{"formula": "tetragonal intermetallic ZrTi3Au4", "sg": "#99", "xc": "DFT-r2SCAN", "DOS at the Fermi level (SOC included) [per eV per atom]": 0.49}
{"formula": "monoclinic intermetallic MnPdCu4", "sg": "#12", "xc": "DFT-r2SCAN", "stiffness matrix element C11 [GPa]": 210, "stiffness matrix element C12 [GPa]": 133, "stiffness matrix element C13 [GPa]": 104, "stiffness matrix element C22 [GPa]": 182, "stiffness matrix element C23 [GPa]": 135, "stiffness matrix element C33 [GPa]": 223}
{"formula": "SrSbAsO6", "sg": "P312", "case": "(10-11) surface, ending in O over O and As, from the bulk band edges", "xc": "DFT-r2SCAN", "VBM depth below vacuum [eV]": 8.06}
{"formula": "ε-silver vanadium oxide", "case": "vanadium vacancy (Vac_V), 4i, frac. coords. 0.15 0 0.15, atomic μ fixed by the host's decomposition phases", "xc": "r2SCAN with HSE06 band edges", "remark": "further charges may be stable", "defect formation energy of the +1 charge state for E_F at the valence band edge [eV]": 4.50, "defect formation energy of the 0 charge state for E_F at the valence band edge [eV]": 4.85, "defect formation energy of the -1 charge state for E_F at the valence band edge [eV]": 4.99, "defect formation energy of the -2 charge state for E_F at the valence band edge [eV]": 7.10}
{"formula": "NbGa2Al", "sg": "I4/mmm", "xc": "DFT-r2SCAN", "abs. cross section per particle volume (small sphere in water, 400–700 nm) [μm²/μm³]": 6.3, "abs. cross section per particle volume (small sphere in water, 700–1350 nm) [μm²/μm³]": 1.8}
{"formula": "monoclinic strontium thiocyanate", "sg": "#15", "case": "n-type carriers", "xc": "r2SCAN + SOC", "Seebeck coefficient (1e+18 cm⁻³ doping, 600 K) [μV K⁻¹]": -769, "Seebeck coefficient (1e+19 cm⁻³ doping, 600 K) [μV K⁻¹]": -570, "Seebeck coefficient (1e+20 cm⁻³ doping, 600 K) [μV K⁻¹]": -372, "Seebeck coefficient (1e+21 cm⁻³ doping, 600 K) [μV K⁻¹]": -172}
{"formula": "cubic intermetallic ScHfCoCu", "sg": "#216", "xc": "DFT-r2SCAN", "unscreened Drude plasma energy [eV]": 4.66, "lowest plasmon energy [eV]": 14.44, "localised surface plasmon Q factor (−ε_1/ε_2) for 633 nm light": 0.05, "solar absorptance at zero transmittance [%]": 45, "visible light transmittance of a 10 nm film [%]": 33, "⟨ε_2^inter⟩ (800–2500 nm)": 25}
{"formula": "monoclinic dinickel boride", "sg": "#12", "xc": "DFT-r2SCAN", "ε′(633 nm)": -5.5, "dielectric loss factor ε″ at 633 nm wavelength": 21}
{"formula": "Y4Mg3Cu", "sg": "P4/mmm", "xc": "DFT-r2SCAN", "unscreened Drude plasma energy [eV]": 3.06, "lowest plasmon energy [eV]": 11.54, "localised surface plasmon Q factor (−ε_1/ε_2) for 633 nm light": 0.21, "solar absorptance at zero transmittance [%]": 43, "visible light transmittance of a 10 nm film [%]": 33, "spectral extent of optical hyperbolicity [eV]": 0.00}
{"formula": "monoclinic SnMo3SiN5", "sg": "#10", "xc": "r2SCAN+rVV10", "volume per atom [Å³/atom]": 12.2}
{"formula": "hexagonal calcium rhodium arsenide CaRhAs", "sg": "#189", "xc": "DFT-r2SCAN", "average net Bader charge per Ca atom [e]": 1.36, "average net Bader charge per Rh atom [e]": -0.43, "average net Bader charge per As atom [e]": -0.93}
{"formula": "Zn2SnGeAs4", "sg": "I-4", "case": "1 + 1 superlattice", "xc": "PET-OMAD-S (machine-learned potential)", "remark": "doubtful: a label or description may not fit the structure that was computed", "E_form [eV atom⁻¹]": -0.13}
{"formula": "monoclinic intermetallic La4Mg5Co2", "sg": "#10", "xc": "DFT-r2SCAN", "L*": 81, "a*": 1, "CIE 1976 b* coordinate": 3, "colour coordinate C* (CIELAB)": 4}
{"formula": "trigonal Gd2SiI2", "sg": "#164", "case": "155Gd Mössbauer spectroscopy", "xc": "r2SCAN+rVV10", "Gd IS (vs. SmPd3 source) [mm/s]": 0.51, "quadrupole coupling eQV_zz at the Gd site [mm/s]": 0.06, "electric field gradient (EFG) V_zz at gadolinium nuclei [×10²¹ V/m²]": 0.132, "η_Q(Gd)": 0.70}
{"formula": "triclinic sodium lithium titanium oxide Na5Li3Ti5O14", "sg": "#1", "xc": "DFT-HSE06", "calculated electronic band gap [eV]": 4.88}
{"formula": "rhombohedral barium strontium platinum silicide BaSrPtSi", "sg": "#160", "xc": "DFT-r2SCAN", "e-ph resistivity at 300 K (I ∥ ab) [micro-ohm cm]": 52.30, "c-axis ρ_e-ph at 300 K [micro-ohm cm]": 618.7, "total EPC strength λ": 0.324, "electron mean free path at 300 K [nm]": 4.823}
{"formula": "cubic calcium hafnate", "sg": "#204", "xc": "DFT-r2SCAN", "volume per atom [Å³/atom]": 13.0}
{"formula": "monoclinic tin vanadium bromide Sn2VBr6", "sg": "#14", "xc": "r2SCAN+U+rVV10", "distance to the convex hull [meV/atom]": 9, "crystal density [g cm⁻³]": 4.73, "ΔE_f with SOC [eV atom⁻¹]": -0.940}
{"formula": "orthorhombic sodium silver bromide Na2AgBr3", "sg": "#71", "xc": "r2SCAN+rVV10", "E_form [eV atom⁻¹]": -1.33}
{"formula": "tetragonal K3(SeO4)F", "sg": "#140", "xc": "DFT-r2SCAN", "distance to the convex hull [meV/atom]": 0.0, "cohesive energy [eV atom⁻¹]": 3.78, "crystal density [g cm⁻³]": 3.06}
{"formula": "triclinic K(O2)4", "sg": "#1", "xc": "DFT-r2SCAN", "mean atoms-in-molecules (AIM) basin volume for K [Å^3]": 20.1, "mean atoms-in-molecules (AIM) basin volume for O [Å^3]": 14.7}
{"formula": "La8In3Ga", "sg": "Cmc21", "xc": "DFT-r2SCAN", "volume per atom [Å³/atom]": 32.2}
{"formula": "tetragonal intermetallic Pd2Be(101)", "sg": "#139", "case": "terminated by a half layer of Be, with Pd beneath", "xc": "DFT-r2SCAN", "work function Φ [eV]": 4.55}
{"formula": "trigonal potassium tantalum molybdenum oxide KTaMoO6", "sg": "#143", "xc": "DFT-r2SCAN", "distance to the convex hull [meV/atom]": 70, "cohesive energy [eV atom⁻¹]": 6.01, "crystal density [g cm⁻³]": 4.88, "ΔE_f with SOC [eV atom⁻¹]": -2.512}
{"formula": "cubic intermetallic Mn3Rh", "sg": "#221", "xc": "HSE12", "calculated electronic band gap [eV]": 0.00}
{"formula": "orthorhombic manganese cobalt boride MnCoB2", "sg": "#26", "case": "at 6 gigapascals", "xc": "DFT-r2SCAN", "density of states within about 0.2 eV of the Fermi energy [states/eV per atom]": 0.387, "spin polarization around the Fermi energy [%]": -52.48, "largest local magnetic moment (spin contribution) [μ_B]": 2.178, "orbital magnetic moment μ_L of the most magnetic species [μ_B]": 0.013}
{"formula": "hexagonal intermetallic Ti2PdCuGa2", "sg": "#187", "xc": "DFT-r2SCAN", "shortest Cu–Ga bond length [Å]": 2.47, "shortest Pd–Ga bond length [Å]": 2.47, "d_NN(Ti–Ti) [Å]": 2.81}
{"formula": "hexagonal Co(10-10) on top of Sr2Ge(001)", "xc": "r2SCAN+rVV10", "remark": "this method failed a lab check: work of separation", "interfacial work of separation [J m⁻²]": 2.01}
{"formula": "InGaZnO4(11-20)/AlF3(01-12)", "xc": "r2SCAN+rVV10 with HSE06 band edges", "VBM of the film relative to the substrate [eV]": 3.73, "CBM of the film relative to the substrate [eV]": -4.03}
{"formula": "tetragonal vanadium copper antimonide V2CuSb3", "sg": "#115", "xc": "DFT-r2SCAN", "stiffness matrix element C11 [GPa]": 185, "stiffness matrix element C12 [GPa]": 87.3, "stiffness matrix element C13 [GPa]": 57.4, "stiffness matrix element C33 [GPa]": 209, "stiffness matrix element C44 [GPa]": 67.3, "stiffness matrix element C66 [GPa]": 105}
{"formula": "orthorhombic MgB2C2", "sg": "#58", "xc": "DFT-r2SCAN", "E_form [eV atom⁻¹]": -0.28}
{"formula": "triclinic magnesium vanadium sulfide MgV4S8", "sg": "#2", "xc": "DFT-HSE06", "calculated minimum direct energy gap [eV]": 1.11}